First-principles data

formula	space group	method	Ru-site Vzz [×10²¹ V/m²]	ηQ(Ru)	Ru quadrupolar coupling magnitude [MHz]	highest-frequency Ru NQR line [MHz]
Pt6Rh5Ru	Immm	r2SCAN meta-GGA	0.92	0.81	10.2	2.79